Computed values

## Sc2Se3 in Fddd, no. 70
r2SCAN results
vibrational entropy S_vib at T = 50 K: 15.5 J/(mol K)
vibrational entropy S_vib at T = 100 K: 55.5 J/(mol K)
vibrational entropy S_vib at T = 200 K: 122.5 J/(mol K)
vibrational entropy S_vib at T = 298 K: 168.0 J/(mol K)
vibrational entropy S_vib at T = 600 K: 252.5 J/(mol K)
vibrational entropy S_vib at T = 1000 K: 315.5 J/(mol K)

## Zr5BBi3 in P63/mcm, no. 193
r2SCAN results
ΔE_hull: 0.0 meV atom⁻¹
cohesive energy: 5.20 eV/atom
D(EF): 0.32 per eV per atom
bare electronic specific heat coefficient γ: 6.84 mJ/(mol K²)
ρ: 9.48 g/cm3
formation energy with SOC: -0.558 eV/atom